First-principles data

At the SevenNet-l3i5 (machine-learned potential) level, Zn3MgGe4O12 (#5) shows a unit cell volume of 492.4 Å³, a number of formula units Z of 2 and a volume per atom of 12.31 Å³.
According to r2SCAN+rVV10, InIr4Y (#216) has a unit cell volume of 413.3 Å³ and a number of atoms in the cell of 24.
According to r2SCAN+D3(BJ), C12H10I2CdN2O4 (P-1) has a cell volume V of 390.5 Å³ and a number of formula units Z of 1.
According to GGA-PBE, Si3As4 (P-43m) has a cell volume V (7 atoms) of 154.9 Å³.